DFT results

According to r2SCAN meta-GGA, NbPd2Pt in I4/mmm has a ρλ along the worst axis of 19.0 ×10⁻¹⁶ Ω m². According to r2SCAN meta-GGA, Ca2PtAu3Al4 in P-4m2 has a ρλ along the worst axis of 31.2 ×10⁻¹⁶ Ω m². At the r2SCAN meta-GGA level, Y2ScIn9 in P4/mmm shows a ρλ along the worst axis of 12.8 ×10⁻¹⁶ Ω m². According to r2SCAN meta-GGA, NbZn13 in C2/m has a ρλ along the worst axis of 42.3 ×10⁻¹⁶ Ω m². At the r2SCAN meta-GGA level, TaZn3Ga3 in R-3m shows a ρλ along the worst axis of 20.0 ×10⁻¹⁶ Ω m². At the r2SCAN meta-GGA level, CoNi2Ir in P2/m shows a ρλ along the worst axis of 8.54 ×10⁻¹⁶ Ω m² and a spin polarization P of the electric current of 13 %. According to r2SCAN meta-GGA, HfRh4Si2 in Pnma has a ρλ along the worst axis of 66.0 ×10⁻¹⁶ Ω m². At the r2SCAN meta-GGA level, Y3Zn2In2 in C2/m shows a ρλ along the worst axis of 35.8 ×10⁻¹⁶ Ω m². At the r2SCAN meta-GGA level, Ca3La2Ru2 in C2/m shows a ρλ along the worst axis of 45.1 ×10⁻¹⁶ Ω m². According to r2SCAN meta-GGA, La5Sn3Br in P6_3/mcm has a ρλ along the worst axis of 100 ×10⁻¹⁶ Ω m² and a spin polarization P of the electric current of 93 %. According to r2SCAN meta-GGA, Lu2FeAl4Ge2 in I4/mmm has a ρλ along the worst axis of 28.4 ×10⁻¹⁶ Ω m². According to r2SCAN meta-GGA, Y2Ir3GaSi4 in P-4m2 has a ρλ along the worst axis of 37.1 ×10⁻¹⁶ Ω m².